Computed values

AlBSb2 (P-4m2) was studied in LDA, where its unit cell volume (Z = 1) equals 91.68 Å³.

TeSePtS6 (Cm) was studied in r2SCAN+D3(BJ), where its unit cell volume equals 396.3 Å³ and its number of formula units Z equals 2.

Within PET-OMAD-S (machine-learned potential), the potassium palladium carbide K2PdC2 (P-3m1) is found to have a volume of the conventional unit cell (5 atoms) of 117.0 Å³.

TaNbN2 (Pmm2) was studied in r2SCAN, where its cell volume equals 86.73 Å³ and its number of atoms in the cell equals 8.

the manganese gallium germanide Mn6GaGe (P-6m2) was studied in r2SCAN, where its volume of the unit cell equals 110.6 Å³ and its number of formula units Z equals 1.

Within r2SCAN, the scandium titanium carbide Sc2TiC3 (P-3m1) is found to have a cell volume V of 71.26 Å³ and a number of atoms in the cell of 6.

Within r2SCAN, the calcium manganese sulfide Ca2MnS3 (Pnma) is found to have a unit cell volume (24 atoms) of 519.1 Å³.

MnCu6Zn (C2/m) was studied in r2SCAN, where its cell volume V (16 atoms) equals 193.1 Å³.

Within PET-OMat-S+D3(BJ) (machine-learned potential), the indium gallium selenide InGaSe2 (P3m1) is found to have a unit-cell volume of 321.9 Å³ and a number of formula units Z of 3.

Within r2SCAN-L, the sodium aluminum gallium sulfide Na2AlGaS4 (I-42m) is found to have a cell volume V of 313.8 Å³ and a number of atoms in the cell of 16.

KSeO4 (P-1) was studied in PBEsol, where its cell volume V equals 211.1 Å³ and its number of atoms in the cell equals 12.

Within r2SCAN, ZnHgSeTe (Pmn21) is found to have a cell volume of 228.3 Å³ and a number of atoms in the cell of 8.